r²SCAN predicts that Zn2CrN3 (Cmc21) (at 600 K) has a median free path (heat carriers) of 89 nm, a median speed (heat carriers) of 3.2 km/s and a median lifetime (heat carriers) of 23 ps.
r²SCAN predicts that Cu2Al2SeS3 (C2) (at 600 K) has a median free path (heat carriers) of 83 nm, a median speed (heat carriers) of 2.9 km/s and a median lifetime (heat carriers) of 27 ps.
r²SCAN gives melilite-type Be$_2$Nd$_2$SiO$_7$ (at 600 K) a median free path (heat carriers) of 33 nm, a median speed (heat carriers) of 3.6 km/s and a median lifetime (heat carriers) of 8.2 ps.
r²SCAN predicts that CuNb(PO4)2 (P21/m) (at 600 K) has a median free path (heat carriers) of 12 nm, a median speed (heat carriers) of 2.6 km/s and a median lifetime (heat carriers) of 4.0 ps.